Computed values

| formula | space group | system | functional | result |
|---|---|---|---|---|
| paraelectric strontium bismuth tantalate | I4/mmm | (001)-oriented surface, terminated by SrO over 2 O and, on the other side, terminated by 2 O over Ta | DFT (r2SCAN) | averaged surface energy E_surf 1.21 J/m2; filled surface-state level above Ev 1.02 eV; onset of empty surface states below the bulk CB edge 0.20 eV; mean tensile surface stress averaged over in-plane directions 3.4 N/m |
| FeGeO3 clinopyroxene | C2/c | (001) surface, 10.0 Å film | DFT (PBEsol) | E_surf 1.1 J/m2 |
| rhombohedral PZT 50/50 | R3m | Ti 2p3/2 photoelectron line | hybrid DFT (HSE06) | VBM-referenced binding energy (BE) 455.78 eV |
| Y2Co2SnSiC | Cm | - | DFT (r2SCAN) | elastic tensor component C44 90.1 GPa; elastic tensor component C55 54.7 GPa; elastic tensor component C66 59.2 GPa; elastic tensor component C15 4.2 GPa; elastic tensor component C25 9.5 GPa; elastic tensor component C35 -13.7 GPa |